Simulation summary

crystal & space group & observed & theory & bulk modulus B [GPa] \\
\hline
monticellite (CaMgSiO₄) & Pnma & bulk modulus 113 GPa (olivine, single crystal, 300 K, isothermal, K' fixed at 4, natural sample with minor Fe, high-pressure X-ray diffraction) & r2SCAN meta-GGA & 111 \\
Ag₂Cr₂O₇ & P-1 & - & r2SCAN meta-GGA & 44 \\
CaYCuSe₂S & Cmcm & - & r2SCAN meta-GGA & 60 \\
beta-brass (CuZn) & Pm-3m & bulk modulus 116 GPa & r2SCAN meta-GGA & 136 \\
Cu(BF₄)F & P4/n & - & r2SCAN meta-GGA & 50 \\
Ba₂NiSi₃ & Fmmm & - & r2SCAN meta-GGA & 61 \\
Y₆FeSb₂ & P-62m & - & r2SCAN+rVV10 & 63 \\
Sr₁₂MgAg₆ & Im-3 & - & r2SCAN meta-GGA & 19 \\